r2SCAN run on Au3InBiSb (Cmmm), 1 + 1 superlattice finished: density = 11.99 g/cm^3, mean NN distance = 2.833 angstrom, a-axis length = 5.756 angstrom, lattice constant b = 17.32 angstrom, unit-cell edge length c = 5.762 angstrom, mean separation ⟨d⟩ between antimony and its 6 closest neighbors = 2.876 angstrom
r2SCAN run on cubic SrF2 (Fm-3m) finished: density = 4.30 g/cm^3, energy relative to the most stable decomposition products = -871 meV per atom, atomisation energy per atom = 5.41 eV/atom; vs lab value: density 4.24 g/cm³ (fluorite), cohesive energy 1534 kJ/mol (atomization energy of the solid)
r2SCAN run on Pb3ZrF10 (Cmcm) finished: density = 7.42 g/cm^3
a learned potential run on melt-quenched amorphous Ge38Se38.4Te23.6 finished: density = 4.679 g/cm^3, atom density = 32.012 atoms/nm³, average number of nearest neighbors per atom = 2.798
r2SCAN+rVV10 run on melt-quenched amorphous Sb15Ge9S44Te32 (remark: a learned potential made the glass) finished: density = 4.42 g/cm^3
r2SCAN+rVV10 run on melt-quenched amorphous Ge19As17Se64 (remark: a learned potential made the glass) finished: density = 4.16 g/cm^3
r2SCAN run on Sr4BiAsO (I4mm) finished: density = 5.16 g/cm^3, energy relative to the most stable decomposition products = -3 meV per atom, atomisation energy per atom = 3.95 eV/atom
r2SCAN run on Li6TiSi (R-3m) finished: density = 1.46 g/cm^3, energy relative to the most stable decomposition products = 121 meV per atom, atomisation energy per atom = 2.45 eV/atom, N(EF) = 0.45 per eV per atom
r2SCAN run on TiNiSi2 (Pmn21) finished: density = 5.268 g/cm^3, mean NN distance = 2.404 angstrom, a-axis length = 3.776 angstrom, lattice constant b = 5.489 angstrom, unit-cell edge length c = 4.950 angstrom, mean distance d_avg of the 10 nearest atoms from the Ti site = 2.699 angstrom
PBEsol run on Au2Ga (Cmc21) finished: density = 15.31 g/cm^3, energy relative to the most stable decomposition products = -5 meV per atom, N(EF) = 0.16 per eV per atom
r2SCAN run on ZnSc2S4 (Fd-3m) finished: density = 3.26 g/cm^3, energy relative to the most stable decomposition products = 3 meV per atom, atomisation energy per atom = 4.90 eV/atom
r2SCAN run on amorphous Mo44B40Co10W6 (remark: a learned potential made the glass) finished: density = 9.31 g/cm^3